DFT results

Calculations on V3Cr2 in I4/mmm with r2SCAN, harmonic, at constant volume yield a harmonic heat capacity at 298 K by r2SCAN of 113.0 J/(mol K).
With r2SCAN, harmonic, at constant volume, we obtain for Ba2Sr4Y3W6N18 in Immm a harmonic heat capacity at 298 K by r2SCAN of 650 J/(mol K).